DFT results

- Ca1 Mg1 Se2 (space group P4/mmm): DFT (r2SCAN) lowest zone-center optical phonon frequency (negative if imaginary) 81.30 cm⁻¹
- In4 La5 Zn1 (space group P4/mmm): DFT (r2SCAN) magnetic polarization J 0.00 T, spin polarisation P(E<sub>F</sub>) -3 %
- Mg1 Se4 Zn3 (space group I-42m): HSEsol cell volume per atom 23.2 Å3/atom
- wurtzite AlN (space group P63mc), Ti on Al's site: DD-RSH-CAM charge-state transition level (+/0) referenced to the VBM 3.63 eV, acceptor ionization energy (0/−) 5.71 eV
- HgBr2 (space group P-3m1), electrons: HSE06+SOC largest ratio of power factor to scattering time at 900 K with a thermopower of at least 100 μV/K in magnitude 11 ×10¹⁰ W/(m K² s)
- amorphous 63.9SiO<sub>2</sub>–20.4Al<sub>2</sub>O<sub>3</sub>–15.6La<sub>2</sub>O<sub>3</sub> (mol%): hybrid DFT (HSE06) (remark: a learned potential made the glass) theoretical gap with tail states 5.646 eV
- K1 O12 P4 Pr1 (space group P2<sub>1</sub>): DFT (r2SCAN) stiffness matrix element C<sub>11</sub> 83.7 GPa, stiffness matrix element C<sub>12</sub> 15.9 GPa, stiffness matrix element C<sub>13</sub> 35.2 GPa, stiffness matrix element C<sub>22</sub> 89.8 GPa, stiffness matrix element C<sub>23</sub> 27.8 GPa, stiffness matrix element C<sub>33</sub> 96.5 GPa
- Ni1 Pd1 Sn1 (space group P4<sub>2</sub>/mmc): hybrid DFT (HSE06) theoretical VBM–CBM gap 0.00 eV
- Pb (001) bonded to corundum-type Al<sub>2</sub>O<sub>3</sub> (11−20): r2SCAN+rVV10 interfacial distance 2.50 Å
- I1 K1 Ni1 O6 (space group P312), mobile holes (h⁺): r2SCAN+SOC (remark: The holes are so heavy that they may hop rather than move in bands, which the calculation assumes) Seebeck coefficient (1e+18 cm⁻³ doping, 900 K) 825 uV/K, Seebeck coefficient (1e+19 cm⁻³ doping, 900 K) 633 uV/K, Seebeck coefficient (1e+20 cm⁻³ doping, 900 K) 434 uV/K, Seebeck coefficient (1e+21 cm⁻³ doping, 900 K) 236 uV/K
- Ge2 La3 Rh1 Zn3 (space group P-62m): vdW-DF2 DOS within ~0.4 eV of E<sub>F</sub> 0.453 states/eV per atom
- CuAlTe2 (space group R3m): r2SCAN+rVV10 ΔH<sub>f</sub> -0.30 eV/atom
- Ca1 Hf1 S3 (space group Pnma), T = 300 K: DFT (r2SCAN) cubic-to-harmonic force ratio in percent at classical thermal displacements 18, four-phonon scattering as a percentage of all scattering of heat-carrying phonons 11, coherences' conductivity κ<sub>C</sub> as a percentage of total lattice thermal conductivity 11
- Ag1 Ga3 Sr4 (space group Pmm2): DFT (r2SCAN) n(Ag 4d) per atom summed over filled states 9.8, E<sub>F</sub>-referenced center of mass of the occupied Ag 4d partial DOS -5.18 eV, n(Ga 4s) per atom summed over filled states 1.5, E<sub>F</sub>-referenced center of mass of the occupied Ga 4s partial DOS -5.92 eV, n(Ga 4p) per atom summed over filled states 3.0, E<sub>F</sub>-referenced center of mass of the occupied Ga 4p partial DOS -1.43 eV
- C<sub>30</sub>H<sub>32</sub>N<sub>2</sub> (space group P-1): r2SCAN+rVV10 shifted to the HSE06 gap long-wavelength refractive index 1.74, ε<sub>inf</sub> 3.03, refractive index at 589 nm 1.78, zero-frequency electronic birefringence Δn(0) 0.181, birefringence at 589 nm 0.200, Abbe number V<sub>d</sub> 28
- Os1 V10 (space group C2/m): BLYP DOS within ~0.4 eV of E<sub>F</sub> 1.327 states/eV per atom
- Pd2 S4 Tl2 U1 (space group C2/m): DFT (r2SCAN) unsigned on-site spin magnetic moment (U, w/ SOC) 1.21 μB
- Ge3 Sr1 (space group I4/mmm): hybrid DFT (HSE06) DOS within ~0.4 eV of E<sub>F</sub> 0.330 states/eV per atom
- Cd2 Ge1 P4 Si1 (space group I-4), T = 600 K: DFT (r2SCAN) phonon thermal conductivity 5.7 W/m·K, lattice thermal conductivity κ<sub>pure</sub> of isotopically pure material 5.7 W/m·K, lattice contribution to the thermal conductivity with 100 nm grains 2.2 W/m·K, thermal diffusivity α (lattice only) 3.1 mm²/s, volumetric specific heat at constant volume 1.83 MJ/(m³ K), specific-heat-weighted anharmonic phonon linewidth in percent of frequency 2.1
- Ag2 O4 P1 Rb1 (space group I-42m): hybrid DFT (HSE06) theoretical VBM–CBM gap 2.66 eV
- Ga1 N1 O2 Zn2 (space group Cmc2<sub>1</sub>), T = 600 K: DFT (r2SCAN) frequency at which the normalised accumulated lattice thermal conductivity reaches 50% 66 cm⁻¹, frequency at which the normalised accumulated lattice thermal conductivity reaches 90% 153 cm⁻¹
- Bi2S3 (space group R-3c): hybrid DFT (HSE06) theoretical direct gap E<sub>g</sub>,dir 2.027 eV [measured: Bi2S3 (Pnma): smallest direct gap = 1.7 eV (electrodeposited film)]
- Ga1 Mo4 Se4 Te4 (space group F-43m): hybrid DFT (HSE06) theoretical minimum direct energy gap 1.10 eV
- Ga4 Mn1 O8 (space group C2/m): harmonic phonons in HSE06 (as a correction to r2SCAN's, with PBEsol+U's Born charges) per-axis RMS thermal displacement of Ga atoms at 298 K from HSE06 0.062 Å, centroid of the Ga partial vibrational density of states (VDOS) in HSE06 247 cm⁻¹